Simulation summary

crystal; symmetry; system; method; remark; result
Cs5Nb2S4Cl9; Immm, no. 71; mobile holes (h⁺); r2SCAN + SOC; -; "thermopower at 900 K for a doping level of 1e+18 cm⁻³ 699 μV/K; thermopower at 900 K for a doping level of 1e+19 cm⁻³ 500 μV/K; thermopower at 900 K for a doping level of 1e+20 cm⁻³ 300 μV/K; thermopower at 900 K for a doping level of 1e+21 cm⁻³ 77 μV/K"
cubic double perovskite Sr2MgTeO6; -; free carriers (electrons); HSE06 + SOC; -; "thermopower at 900 K for a doping level of 1e+18 cm⁻³ -514 μV/K; thermopower at 900 K for a doping level of 1e+19 cm⁻³ -318 μV/K; thermopower at 900 K for a doping level of 1e+20 cm⁻³ -140 μV/K"
CuHg2GaTe4; I-42m, no. 121; mobile holes (h⁺); r2SCAN + SOC; The undoped crystal's own electrons and holes change the coefficient by 10 μV/K or more up to 10¹⁹ per cm³ at 300 K, up to 10¹⁹ at 600 K and up to 10²⁰ at 900 K, and the second set's often at heavier doping and lower temperature too. Those values, of which some even have their sign reversed, hang on the gap, and on giving electrons and holes the same relaxation time. r2SCAN usually makes a gap too narrow; "thermopower at 900 K for a doping level of 1e+18 cm⁻³ -57 μV/K; thermopower at 900 K for a doping level of 1e+19 cm⁻³ 25 μV/K; thermopower at 900 K for a doping level of 1e+20 cm⁻³ 196 μV/K; thermopower at 900 K for a doping level of 1e+21 cm⁻³ 88 μV/K"
Tl2BeF4; Pnma, no. 62; free carriers (electrons); HSE06 + SOC; -; "thermopower at 900 K for a doping level of 1e+18 cm⁻³ -694 μV/K; thermopower at 900 K for a doping level of 1e+19 cm⁻³ -496 μV/K; thermopower at 900 K for a doping level of 1e+20 cm⁻³ -302 μV/K; thermopower at 900 K for a doping level of 1e+21 cm⁻³ -132 μV/K"
Sr2WO5; C2/c, no. 15; free carriers (electrons); HSE06 + SOC; -; "thermopower at 900 K for a doping level of 1e+18 cm⁻³ -702 μV/K; thermopower at 900 K for a doping level of 1e+19 cm⁻³ -504 μV/K; thermopower at 900 K for a doping level of 1e+20 cm⁻³ -312 μV/K; thermopower at 900 K for a doping level of 1e+21 cm⁻³ -148 μV/K"
ScWN3; P21/m, no. 11; mobile holes (h⁺); r2SCAN + SOC; -; "thermopower at 900 K for a doping level of 1e+18 cm⁻³ 808 μV/K; thermopower at 900 K for a doping level of 1e+19 cm⁻³ 610 μV/K; thermopower at 900 K for a doping level of 1e+20 cm⁻³ 412 μV/K; thermopower at 900 K for a doping level of 1e+21 cm⁻³ 220 μV/K"
Ta12WO33; C2, no. 5; mobile holes (h⁺); r2SCAN + SOC; The holes are so heavy that they may hop rather than move in bands, which the calculation assumes; "thermopower at 900 K for a doping level of 1e+18 cm⁻³ 734 μV/K; thermopower at 900 K for a doping level of 1e+19 cm⁻³ 536 μV/K; thermopower at 900 K for a doping level of 1e+20 cm⁻³ 336 μV/K; thermopower at 900 K for a doping level of 1e+21 cm⁻³ 118 μV/K"
BaMgBiF; P4/nmm, no. 129; free carriers (electrons); r2SCAN + SOC; The undoped crystal's own electrons and holes change the coefficient by 10 μV/K or more up to 10¹⁸ per cm³ at 900 K, and the second set's often at heavier doping and lower temperature too. Those values hang on the gap, and on giving electrons and holes the same relaxation time. r2SCAN usually makes a gap too narrow. HSE06 gives these bands a gap of 0.90 eV; "thermopower at 900 K for a doping level of 1e+18 cm⁻³ -456 μV/K; thermopower at 900 K for a doping level of 1e+19 cm⁻³ -370 μV/K; thermopower at 900 K for a doping level of 1e+20 cm⁻³ -203 μV/K; thermopower at 900 K for a doping level of 1e+21 cm⁻³ -100 μV/K"
PtS2; R-3m, no. 166; mobile holes (h⁺); r2SCAN + SOC; The undoped crystal's own electrons and holes change the coefficient by 10 μV/K or more up to 10¹⁸ per cm³ at 900 K, and the second set's often at heavier doping and lower temperature too. Those values hang on the gap, and on giving electrons and holes the same relaxation time. r2SCAN usually makes a gap too narrow. HSE06 gives these bands a gap of 2.11 eV; "thermopower at 900 K for a doping level of 1e+18 cm⁻³ 828 μV/K; thermopower at 900 K for a doping level of 1e+19 cm⁻³ 646 μV/K; thermopower at 900 K for a doping level of 1e+20 cm⁻³ 448 μV/K; thermopower at 900 K for a doping level of 1e+21 cm⁻³ 248 μV/K"
Mg3Hf2ZrN6; C2/m, no. 12; mobile holes (h⁺); HSE06 + SOC; -; "thermopower at 900 K for a doping level of 1e+18 cm⁻³ 750 μV/K; thermopower at 900 K for a doping level of 1e+19 cm⁻³ 552 μV/K; thermopower at 900 K for a doping level of 1e+20 cm⁻³ 356 μV/K; thermopower at 900 K for a doping level of 1e+21 cm⁻³ 173 μV/K"
chalcopyrite AgAlS2; -; mobile holes (h⁺); HSE06 + SOC; -; "thermopower at 900 K for a doping level of 1e+18 cm⁻³ 820 μV/K; thermopower at 900 K for a doping level of 1e+19 cm⁻³ 622 μV/K; thermopower at 900 K for a doping level of 1e+20 cm⁻³ 423 μV/K; thermopower at 900 K for a doping level of 1e+21 cm⁻³ 222 μV/K"
ZnGeO3; Pnma; electrons; HSE06 + SOC; -; "thermopower at 900 K for a doping level of 1e+18 cm⁻³ -468 μV/K; thermopower at 900 K for a doping level of 1e+19 cm⁻³ -273 μV/K; thermopower at 900 K for a doping level of 1e+20 cm⁻³ -108 μV/K"
NbOI3; C2, no. 5; mobile holes (h⁺); r2SCAN + SOC; The undoped crystal's own electrons and holes change the coefficient by 10 μV/K or more up to 10¹⁹ per cm³ at 900 K, and the second set's often at heavier doping and lower temperature too. Those values hang on the gap, and on giving electrons and holes the same relaxation time. r2SCAN usually makes a gap too narrow. HSE06 gives these bands a gap of 1.42 eV; "thermopower at 900 K for a doping level of 1e+18 cm⁻³ 479 μV/K; thermopower at 900 K for a doping level of 1e+19 cm⁻³ 485 μV/K; thermopower at 900 K for a doping level of 1e+20 cm⁻³ 301 μV/K; thermopower at 900 K for a doping level of 1e+21 cm⁻³ 104 μV/K"
DyCuSn; P63mc, no. 186; mobile holes (h⁺); HSE06; -; "thermopower at 900 K for a doping level of 1e+18 cm⁻³ -25 μV/K; thermopower at 900 K for a doping level of 1e+19 cm⁻³ -25 μV/K; thermopower at 900 K for a doping level of 1e+20 cm⁻³ -24 μV/K; thermopower at 900 K for a doping level of 1e+21 cm⁻³ 7 μV/K"
Ca2MgSb2; Cmc21, no. 36; free carriers (electrons); HSE06 + SOC; -; "thermopower at 900 K for a doping level of 1e+18 cm⁻³ -503 μV/K; thermopower at 900 K for a doping level of 1e+19 cm⁻³ -330 μV/K; thermopower at 900 K for a doping level of 1e+20 cm⁻³ -151 μV/K"
CsH2PO2; Pnma; electrons; HSE06 + SOC; -; "thermopower at 900 K for a doping level of 1e+18 cm⁻³ -745 μV/K; thermopower at 900 K for a doping level of 1e+19 cm⁻³ -546 μV/K; thermopower at 900 K for a doping level of 1e+20 cm⁻³ -349 μV/K; thermopower at 900 K for a doping level of 1e+21 cm⁻³ -159 μV/K"
Pb(OH)I; Pnma, no. 62; mobile holes (h⁺); r2SCAN + SOC; -; "thermopower at 900 K for a doping level of 1e+18 cm⁻³ 789 μV/K; thermopower at 900 K for a doping level of 1e+19 cm⁻³ 590 μV/K; thermopower at 900 K for a doping level of 1e+20 cm⁻³ 394 μV/K; thermopower at 900 K for a doping level of 1e+21 cm⁻³ 208 μV/K"
ZnO; R3m, no. 160; free carriers (electrons); HSE06 + SOC; -; "thermopower at 900 K for a doping level of 1e+18 cm⁻³ -460 μV/K; thermopower at 900 K for a doping level of 1e+19 cm⁻³ -266 μV/K; thermopower at 900 K for a doping level of 1e+20 cm⁻³ -104 μV/K"
Ba2GeS4; P21/m; holes; HSE06 + SOC; -; "thermopower at 900 K for a doping level of 1e+18 cm⁻³ 688 μV/K; thermopower at 900 K for a doping level of 1e+19 cm⁻³ 490 μV/K"
Ba3Ge6O12N2; P-3; electrons; r2SCAN + SOC; -; "thermopower at 900 K for a doping level of 1e+18 cm⁻³ -525 μV/K; thermopower at 900 K for a doping level of 1e+19 cm⁻³ -328 μV/K; thermopower at 900 K for a doping level of 1e+20 cm⁻³ -148 μV/K"
CuInSiTe4; I-4; holes; HSE06 + SOC; -; "thermopower at 900 K for a doping level of 1e+18 cm⁻³ 654 μV/K; thermopower at 900 K for a doping level of 1e+19 cm⁻³ 458 μV/K; thermopower at 900 K for a doping level of 1e+20 cm⁻³ 276 μV/K; thermopower at 900 K for a doping level of 1e+21 cm⁻³ 126 μV/K"
BaSrTiSe4; P21/m, no. 11; free carriers (electrons); HSE06 + SOC; -; "thermopower at 900 K for a doping level of 1e+18 cm⁻³ -691 μV/K; thermopower at 900 K for a doping level of 1e+19 cm⁻³ -493 μV/K; thermopower at 900 K for a doping level of 1e+20 cm⁻³ -298 μV/K; thermopower at 900 K for a doping level of 1e+21 cm⁻³ -126 μV/K"
BaP3; P21/c, no. 14; free carriers (electrons); HSE06 + SOC; -; "thermopower at 900 K for a doping level of 1e+18 cm⁻³ -770 μV/K; thermopower at 900 K for a doping level of 1e+19 cm⁻³ -572 μV/K; thermopower at 900 K for a doping level of 1e+20 cm⁻³ -374 μV/K; thermopower at 900 K for a doping level of 1e+21 cm⁻³ -179 μV/K"
NO3Br; P212121, no. 19; mobile holes (h⁺); r2SCAN + SOC; -; "thermopower at 900 K for a doping level of 1e+18 cm⁻³ 754 μV/K; thermopower at 900 K for a doping level of 1e+19 cm⁻³ 556 μV/K; thermopower at 900 K for a doping level of 1e+20 cm⁻³ 359 μV/K; thermopower at 900 K for a doping level of 1e+21 cm⁻³ 176 μV/K"
Ba2HfZrS6; Fm-3m; electrons; r2SCAN + SOC; The undoped crystal's own electrons and holes change the coefficient by 10 μV/K or more up to 10¹⁸ per cm³ at 900 K, and the second set's often at heavier doping and lower temperature too. Those values hang on the gap, and on giving electrons and holes the same relaxation time. r2SCAN usually makes a gap too narrow. HSE06 gives these bands a gap of 1.25 eV; "thermopower at 900 K for a doping level of 1e+18 cm⁻³ -408 μV/K; thermopower at 900 K for a doping level of 1e+19 cm⁻³ -442 μV/K; thermopower at 900 K for a doping level of 1e+20 cm⁻³ -260 μV/K; thermopower at 900 K for a doping level of 1e+21 cm⁻³ -95 μV/K"
CaSb4Te7; P-3m1; electrons; HSE06 + SOC; -; "thermopower at 900 K for a doping level of 1e+19 cm⁻³ -115 μV/K; thermopower at 900 K for a doping level of 1e+20 cm⁻³ -88 μV/K"
Ba3MgGe2; Ibam, no. 72; free carriers (electrons); r2SCAN + SOC; The undoped crystal's own electrons and holes change the coefficient by 10 μV/K or more up to 10¹⁹ per cm³ at 600 K and up to 10²⁰ at 900 K, and the second set's often at heavier doping and lower temperature too. Those values hang on the gap, and on giving electrons and holes the same relaxation time. r2SCAN usually makes a gap too narrow. HSE06 gives these bands a gap of 0.46 eV; "thermopower at 900 K for a doping level of 1e+18 cm⁻³ -99 μV/K; thermopower at 900 K for a doping level of 1e+19 cm⁻³ -138 μV/K; thermopower at 900 K for a doping level of 1e+20 cm⁻³ -198 μV/K; thermopower at 900 K for a doping level of 1e+21 cm⁻³ -116 μV/K"
CsAlO2; Fd-3m, no. 227; mobile holes (h⁺); HSE06 + SOC; -; "thermopower at 900 K for a doping level of 1e+18 cm⁻³ 837 μV/K; thermopower at 900 K for a doping level of 1e+19 cm⁻³ 638 μV/K; thermopower at 900 K for a doping level of 1e+20 cm⁻³ 440 μV/K; thermopower at 900 K for a doping level of 1e+21 cm⁻³ 241 μV/K"
SrSc2O4; Cmcm, no. 63; mobile holes (h⁺); HSE06 + SOC; -; "thermopower at 900 K for a doping level of 1e+18 cm⁻³ 852 μV/K; thermopower at 900 K for a doping level of 1e+19 cm⁻³ 654 μV/K; thermopower at 900 K for a doping level of 1e+20 cm⁻³ 456 μV/K; thermopower at 900 K for a doping level of 1e+21 cm⁻³ 259 μV/K"
A-type Pr2O3; P-3m1, no. 164; mobile holes (h⁺); r2SCAN + SOC; -; "thermopower at 900 K for a doping level of 1e+18 cm⁻³ 907 μV/K; thermopower at 900 K for a doping level of 1e+19 cm⁻³ 709 μV/K; thermopower at 900 K for a doping level of 1e+20 cm⁻³ 510 μV/K; thermopower at 900 K for a doping level of 1e+21 cm⁻³ 314 μV/K"
BaAuGa; P213, no. 198; free carriers (electrons); HSE06 + SOC; -; "thermopower at 900 K for a doping level of 1e+18 cm⁻³ 28 μV/K; thermopower at 900 K for a doping level of 1e+19 cm⁻³ 28 μV/K; thermopower at 900 K for a doping level of 1e+20 cm⁻³ 27 μV/K; thermopower at 900 K for a doping level of 1e+21 cm⁻³ 7 μV/K"
Li2SiO3; Cmc21, no. 36; mobile holes (h⁺); HSE06 + SOC; -; "thermopower at 900 K for a doping level of 1e+18 cm⁻³ 831 μV/K; thermopower at 900 K for a doping level of 1e+19 cm⁻³ 633 μV/K; thermopower at 900 K for a doping level of 1e+20 cm⁻³ 435 μV/K; thermopower at 900 K for a doping level of 1e+21 cm⁻³ 240 μV/K"